Simulation summary

- NiCu5Al2 (P4/mmm, no. 123), neutral Al-on-Cu antisite defect (Al_Cu) (next to 4 Al, 6 Cu and 2 Ni), 32-atom cell, from the pure elements: PET-OMAD-S (machine-learned potential) defect formation enthalpy ΔH_f -0.41 eV
- Fe2Pd6Zn (Fmmm, no. 69): r2SCAN meta-GGA shear modulus of elasticity 48.5 GPa, Young's modulus of elasticity 133 GPa, Poisson's ratio σ 0.37, calculated density 10.5 g/cm³, hydrostatic bulk modulus 169 GPa, A^U 3.0
- hcp Gd (P63/mmc), (10-11) surface, ending in Gd over Gd: r2SCAN meta-GGA surface formation energy 0.95 J m-2
- ZnNiF4 (Cmmm, no. 65): r²SCAN+U and HSE06 total (electronic + ionic) dielectric constant 5.9
- Tl3TaSe3S (R3m, no. 160): r²SCAN+rVV10 V_zz(Se) -4.81 ×10²¹ V/m², EFG asymmetry parameter η at the Se site 0.29, V_zz(S) -3.06 ×10²¹ V/m², EFG asymmetry parameter η at the S site 0.00, size of the S NMR quadrupolar coupling C_Q 5.13 MHz, highest S NQR frequency 2.56 MHz
- Pt8In2Bi (P4/mmm): r2SCAN meta-GGA d_NN(Pt–Bi) 2.80 angstrom, d_NN(Pt–In) 2.83 angstrom, NN Pt–Pt separation 2.83 angstrom
- Al2WO6 (P42/mnm, no. 136): r2SCAN meta-GGA energy above the convex hull 13 meV atom⁻¹, cohesive energy 6.43 eV/atom, calculated density 6.40 g/cm³, formation energy per atom including spin-orbit coupling -2.847 eV/atom
- YFe4P12 (Im-3, no. 204): r2SCAN meta-GGA position of the reflectivity dip 480 nm, reflectivity at the dip 44 %
- LiBaBS3 (P21/c, no. 14): r2SCAN meta-GGA vibrational Helmholtz energy A_vib at 50 K 51 meV atom⁻¹, vibrational Helmholtz energy A_vib at 100 K 48 meV atom⁻¹, vibrational Helmholtz energy A_vib at 200 K 31 meV atom⁻¹, vibrational Helmholtz energy A_vib at 298 K 6 meV atom⁻¹, vibrational Helmholtz energy A_vib at 600 K -110 meV atom⁻¹, vibrational Helmholtz energy A_vib at 1000 K -320 meV atom⁻¹
- Ba2VO4Cl (Pbcm, no. 57): r2SCAN meta-GGA energy above the convex hull 0.0 meV atom⁻¹, cohesive energy 5.80 eV/atom, calculated density 4.31 g/cm³
- CaPd4In2 (100) surface (P42/mnm, no. 136), 3.9 Å film: HSE06 hybrid DFT computed band gap E_g 0.00 eV
- Sr2PbMnO6 (P21/c): r²SCAN+U absolute value of the spin moment μ_S at the Mn site (SOC included) 2.68 μB, total m_s (with SOC) 3.00 μB per formula unit
- CsMoBr6 (C2/c, no. 15): r²SCAN+U+rVV10 single-crystal elastic constant C44 7.1 GPa, single-crystal elastic constant C55 8.8 GPa, single-crystal elastic constant C66 7.7 GPa, single-crystal elastic constant C15 -1.6 GPa, single-crystal elastic constant C25 1.7 GPa, single-crystal elastic constant C35 0.5 GPa
- BaTi5O11 (P21/c), Ti vacancy, site 4e at 0.49 0.17 0.07: r²SCAN with HSE06 band edges number of unpaired electrons in the +2 charge state 0.00, number of unpaired electrons in the 0 charge state 0.00, number of unpaired electrons in the -1 charge state 1, number of unpaired electrons in the -2 charge state 0.00, number of unpaired electrons in the -4 charge state 0.00
- RbTlMgF6 (Imma, no. 74): r2SCAN meta-GGA fluorine 2p occupation number per atom 5.7, band center ε_2p − E_VBM of occupied F states -1.49 eV
- CaZn2TeO6 (R3): r2SCAN meta-GGA maximum longitudinal piezoelectric stress coefficient 1.44 C/m2, longitudinal d_max 10.5 pC/N, highest piezoelectric d constant for shear deformation 18.0 pC/N, magnitude of the hydrostatic piezoelectric coefficient d_h 10.1 pC/N, max. longitudinal piezo voltage constant g 80.3 mV m/N, maximum k_t² 7.2 %